Simulation summary

We ran SevenNet-0 (machine-learned potential) on PtNiSi (F-43m, No. 216) and found that its cell volume V (Z = 4) is 170.9 Å³ and its volume per atom is 14.24 Å³.
We ran PBEsol on CsGaTe₂ (C2/c, No. 15) and found that its cell volume V is 626.6 Å³ and its number of atoms in the cell is 16.
We ran rVV10 on BiCdO₂Cl (P2₁/m, No. 11) and found that its cell volume V (10 atoms) is 196.0 Å³.
We ran SCAN+rVV10 on PtTe (R-3m, No. 166) and found that its cell volume V (hexagonal axes) is 268.6 Å³, its number of formula units Z is 6 and its volume per atom is 22.38 Å³.
When AgCd₂GaS₄ (I-42m, No. 121) is calculated with PET-OMat-S (machine-learned potential), the cell volume V is 385.6 Å³ and the number of formula units Z is 2.
We ran r2SCAN on AuCd5 (P-62m) and found that its cell volume V (Z = 1) is 120.7 Å³.
We ran r2SCAN on CaYAlGeO₆ (Pc, No. 7) and found that its cell volume V (Z = 2) is 205.4 Å³.
We ran r2SCAN on TiCrRhGa (F-43m) and found that its cell volume V (Z = 4) is 231.5 Å³.